Crystal & Symmetry & Case & Method & m_e* [m_e] \\
\hline
C₅HN₇ & P2₁/c, No. 14 & - & r2SCAN+rVV10 & 2.70 \\
LuScCu₂O₂S₂ & P4mm, No. 99 & - & PBEsol+U+D3(BJ)-ATM & 0.34 \\
MgCl₂ & - & two-dimensional crystal & DFT (PBEsol) & 0.39 \\
RbKRuO₄ & P2₁/m, No. 11 & - & r2SCAN meta-GGA & 27.00 \\
FrPu₂Cl₇ & Cmmm, No. 65 & - & r2SCAN+rVV10 & 10.00 \\
Rb₃P₁₁ & Pbcn, No. 60 & - & r2SCAN+rVV10 & 1.20 \\
Hf2Pt2AlSb & I-42d & - & r2SCAN meta-GGA & 0.80 \\
HgGa₂S₂Se₂ & P1, No. 1 & - & PBEsol+D3 & 0.14 \\
B₃PAsSb & P3m1, No. 156 & - & sX-LDA & 0.29 \\
InAl₂As₃ & Imm2, No. 44 & +1% uniaxial deformation along [001] & r2SCAN meta-GGA & 0.10 \\
NdTaO4 & C2/c & - & r2SCAN meta-GGA & 1.20 \\
RbNaLiP & R3m, No. 160 & - & r2SCAN+rVV10 & 0.19 \\